KNaAu2Se2 (P21/m, monoclinic) / r²SCAN+rVV10 / calculated gap's slope with the logarithm of the volume: 0.04 eV / gap's slope with pressure: -2.3 meV per GPa / calculated least direct gap's slope with the logarithm of the volume: -0.16 eV
CoSiF6 (C2/m, monoclinic) / r²SCAN+U / volume: 12 Å³/atom
RaBa2Cl6 (P-62m) / r²SCAN+rVV10 / magnetic moment: 0.0 μB/atom
Li2AgFeF6 (R3), element: Fe / PBEsol+U+V (U and V by linear response) / band gap by PBEsol+U+V: 2.55 eV
RbPaSe3 (Pm-3m, cubic) / HSE06 with spin-orbit coupling / calculated band gap: 1.3 eV
ScCo2C2 (P-3m1) / r2SCAN meta-GGA / calculated band gap: 0.0 eV
SrCd2Ge2 (I4/mmm, tetragonal) / GGA-PBEsol (remark: without LO-TO splitting) / highest zone-center phonon: 211 cm-1
B2 ZrRu (Pm-3m), -3% biaxial strain in the (001) plane / GGA-PBE (remark: doubtful) / mean Fermi velocity: 5.940 10⁵ m/s
B2AsSb (P-4m2, tetragonal), (001) plane strained biaxially by +1.2% / GGA-PBEsol / shear modulus (Hill average): 100.2 GPa / Young's modulus (Hill average): 231.2 GPa / elastic constant C11: 249.6 GPa / elastic constant C12: 18.64 GPa / elastic constant C13: 62.32 GPa
rhombohedral Al4C3 (R-3m), -0.8% biaxial strain in the (0001) plane / DFT-LDA / calculated smallest direct gap: 1.986 eV
Li2GdPt2As2 (R-3m, rhombohedral) / r2SCAN meta-GGA / density: 9.28 g/cm³ / cohesive energy: 4.47 eV/atom / states at Fermi level: 0.17 per eV per atom
anatase TiO2 (I41/amd, tetragonal), (001) plane strained biaxially by -1% / r2SCAN meta-GGA / calculated band gap: 2.6 eV [lab value: unstrained TiO2 (anatase, I41/amd): band gap = 3.25 eV]
CsCl-type IrAl, (001) plane strained biaxially by -0.5% / optB86b-vdW / calculated band gap: 0.0 eV
YBC3 (Pbam, orthorhombic) / GGA-PBE / density: 4.47 g/cm³ / energy above competing phases: 62 meV/atom / cohesive energy: 7.05 eV/atom / states at Fermi level: 0.17 per eV per atom
LuSeI (Pmmn, orthorhombic) / HSE06 hybrid DFT / calculated least direct gap: 3.11 eV
Pb3Te2Br2 (C2/m, monoclinic) / r²SCAN+rVV10 / volume: 36 Å³/atom
beta-Ge3N4, +3.6% strain applied along the [1-100] axis / HSE06@PBE / calculated band gap: 3.3 eV
Cd2STe (P3m1, trigonal) / PET-OMAD-S (machine-learned potential) (remark: without LO-TO splitting) / highest zone-center phonon: 257 cm-1
LiMgAs (F-43m, cubic), pressurized to 20 GPa / PET-OMat-S (machine-learned potential) / mean lattice thermal conductivity at 300 K: 47.74 W/(m K) / mean lattice thermal conductivity at 300 K with a single isotope of each element: 48.91 W/(m K)
Al2Ir (P4/mmm, tetragonal) / PET-OMAD-S (machine-learned potential) / volume: 17 Å³/atom
KCd4P3 (R-3m) / r²SCAN+rVV10 / density: 5.02 g/cm³ / energy above competing phases: -32 meV/atom / cohesive energy: 2.40 eV/atom
Sr2LuF7 (I4mm) / r2SCAN meta-GGA / density: 5.80 g/cm³ / energy above competing phases: 101 meV/atom / cohesive energy: 5.63 eV/atom
RbYSe2 (R-3m) / r²SCAN+rVV10 / density: 4.56 g/cm³ / energy above competing phases: -172 meV/atom / cohesive energy: 4.68 eV/atom
RbAgO (I4/mmm, tetragonal) / DD-r²SCANH with spin-orbit coupling / excess of the least direct gap over the band gap by DD-r2SCANH: 0.00 eV